DFT results

| Formula | Symmetry | Case | Method | Result |
|---|---|---|---|---|
| CuSrBaGeSi2 | Fmmm | - | r²SCAN | energy above hull (E_hull) 13 meV atom⁻¹; cohesive energy per atom 4.04 eV atom⁻¹; Fermi-level density of states 0.15 per eV per atom; bare electronic specific heat coefficient γ 2.16 mJ/(mol K²); mass per unit volume 4.72 g/cc |
| InK3P2 | Ibam | - | r2SCAN+rVV10 | heat capacity at constant volume (50 K) 58.8 J/(mol K); heat capacity at constant volume (100 K) 105.6 J/(mol K); heat capacity at constant volume (200 K) 135.0 J/(mol K); heat capacity at constant volume (298 K) 142.8 J/(mol K); heat capacity at constant volume (600 K) 147.6 J/(mol K); heat capacity at constant volume (1000 K) 148.8 J/(mol K) |
| Fe3Se4 (triiron tetraselenide) | P63/m | same cell size and shape as Ti3Se4 | PBEsol+DMFT | electronic specific heat coefficient Cel/T 64.421 mJ/(mol K²) |
| MgLiBN2 | I-4m2 | - | a learned potential, harmonic, on a structure that the potential relaxed and DFT didn't | MLIP ratio of the top to the bottom of the first phonon gap (1 if gapless) 1.08; MLIP zero-point energy E_ZPE 100.2 meV atom⁻¹; vibrational entropy at 298 K from a machine-learning potential 65.5 J/(mol K) |
| In2Ni9W | P4/mmm | - | r²SCAN | energy above hull (E_hull) 26 meV atom⁻¹; cohesive energy per atom 4.63 eV atom⁻¹; Fermi-level density of states 0.24 per eV per atom; bare electronic specific heat coefficient γ 6.8 mJ/(mol K²); mass per unit volume 10.65 g/cc; formation energy with SOC -0.074 eV atom⁻¹ |
| Au3PdBa4 | Pmm2 | - | r²SCAN | energy above hull (E_hull) 4 meV atom⁻¹; cohesive energy per atom 3.55 eV atom⁻¹; Fermi-level density of states 0.69 per eV per atom; bare electronic specific heat coefficient γ 12.96 mJ/(mol K²); mass per unit volume 7.85 g/cc; formation energy with SOC -0.729 eV atom⁻¹ |
| Ru2Y3La2 | C2/m | - | r²SCAN | energy above hull (E_hull) 25 meV atom⁻¹; cohesive energy per atom 4.97 eV atom⁻¹; Fermi-level density of states 0.73 per eV per atom; bare electronic specific heat coefficient γ 12.04 mJ/(mol K²); mass per unit volume 6.31 g/cc |
| MnCoRhSi | F-43m | - | r²SCAN | energy above hull (E_hull) 21 meV atom⁻¹; cohesive energy per atom 5.11 eV atom⁻¹; Fermi-level density of states 0.23 per eV per atom; bare electronic specific heat coefficient γ 2.16 mJ/(mol K²); mass per unit volume 8.35 g/cc |
| Sc5HfAg4 | P4/mmm | - | r²SCAN | energy above hull (E_hull) 27 meV atom⁻¹; cohesive energy per atom 3.99 eV atom⁻¹; Fermi-level density of states 0.78 per eV per atom; bare electronic specific heat coefficient γ 18.4 mJ/(mol K²); mass per unit volume 6.74 g/cc; formation energy with SOC -0.195 eV atom⁻¹ |
| TiZrGe2Te2 | P4mm | - | PBEsol+DMFT | electronic specific heat coefficient Cel/T 2.862 mJ/(mol K²) |
| PtFe2V3 | P3m1 | - | PBEsol+DMFT | electronic specific heat coefficient Cel/T 47.808 mJ/(mol K²) |
| Sc5Te8 | C2/m | - | r2SCAN+rVV10 | energy above hull (E_hull) 29 meV atom⁻¹; cohesive energy per atom 4.52 eV atom⁻¹; Fermi-level density of states 0.28 per eV per atom; bare electronic specific heat coefficient γ 8.7 mJ/(mol K²); mass per unit volume 5.28 g/cc; formation energy with SOC -1.356 eV atom⁻¹ |
| Ga3ZnLa6 | P21/m | - | r²SCAN | energy above hull (E_hull) 59 meV atom⁻¹; cohesive energy per atom 3.81 eV atom⁻¹; Fermi-level density of states 0.76 per eV per atom; bare electronic specific heat coefficient γ 18.0 mJ/(mol K²); mass per unit volume 6.49 g/cc |
| Al3Pt4NiY2 | P-4m2 | - | r²SCAN | energy above hull (E_hull) 88 meV atom⁻¹; cohesive energy per atom 5.71 eV atom⁻¹; Fermi-level density of states 0.50 per eV per atom; bare electronic specific heat coefficient γ 11.7 mJ/(mol K²); mass per unit volume 10.28 g/cc; formation energy with SOC -1.058 eV atom⁻¹ |
| Pd2Y3Si4 | C2/m | - | r²SCAN | energy above hull (E_hull) 20 meV atom⁻¹; cohesive energy per atom 5.33 eV atom⁻¹; Fermi-level density of states 0.38 per eV per atom; bare electronic specific heat coefficient γ 8.10 mJ/(mol K²); mass per unit volume 5.55 g/cc |
| Sn2La5 | C2/c | - | r²SCAN | energy above hull (E_hull) 51 meV atom⁻¹; cohesive energy per atom 4.32 eV atom⁻¹; Fermi-level density of states 1.00 per eV per atom; bare electronic specific heat coefficient γ 16.52 mJ/(mol K²); mass per unit volume 6.56 g/cc; formation energy with SOC -0.585 eV atom⁻¹ |
| PtRuNiTi | Pmmm | - | r²SCAN | energy above hull (E_hull) 50 meV atom⁻¹; cohesive energy per atom 5.91 eV atom⁻¹; Fermi-level density of states 0.86 per eV per atom; bare electronic specific heat coefficient γ 8.12 mJ/(mol K²); mass per unit volume 12.38 g/cc; formation energy with SOC -0.586 eV atom⁻¹ |
| Fe3Nb2Ge | R-3m | - | r²SCAN | energy above hull (E_hull) 29 meV atom⁻¹; cohesive energy per atom 5.35 eV atom⁻¹; Fermi-level density of states 1.02 per eV per atom; bare electronic specific heat coefficient γ 14.40 mJ/(mol K²); mass per unit volume 8.47 g/cc |
| NiCuMoTi3 | I4/mmm | - | PBEsol+DMFT | electronic specific heat coefficient Cel/T 21.642 mJ/(mol K²) |
| HfZrO4 | P21/m | - | r²SCAN | frequency of the lowest Γ-point optical mode (negative values denote imaginary frequencies) 86.66 cm^-1; mean coefficient of linear thermal expansion at T = 300 K 6.590 10⁻⁶/K; Grüneisen parameter at 300 K 1.270; molar heat capacity at constant pressure and 300 K 112.26 J/(mol K); absolute entropy at 298.15 K 106.62 J/(mol K) |
| YMg2Pt3 | P4/mmm | - | r²SCAN | energy above hull (E_hull) 69 meV atom⁻¹; cohesive energy per atom 5.09 eV atom⁻¹; Fermi-level density of states 0.28 per eV per atom; bare electronic specific heat coefficient γ 3.90 mJ/(mol K²); mass per unit volume 11.39 g/cc; formation energy with SOC -0.950 eV atom⁻¹ |
| Mn3Zn2Ga2 | C2/m | - | r²SCAN | energy above hull (E_hull) 72 meV atom⁻¹; cohesive energy per atom 2.72 eV atom⁻¹; Fermi-level density of states 0.37 per eV per atom; bare electronic specific heat coefficient γ 6.09 mJ/(mol K²); mass per unit volume 7.20 g/cc |
| antiperovskite Sr3NSb | Pm-3m | - | PET-OMAD-S (machine-learned potential) | mean coefficient of linear thermal expansion at T = 300 K 8.246 10⁻⁶/K; Grüneisen parameter at 300 K 0.830; molar heat capacity at constant pressure and 300 K 118.00 J/(mol K); absolute entropy at 298.15 K 195.60 J/(mol K) |
| Al2NiIrCo4 | Cmmm | - | PBEsol+DMFT | electronic specific heat coefficient Cel/T 64.264 mJ/(mol K²) |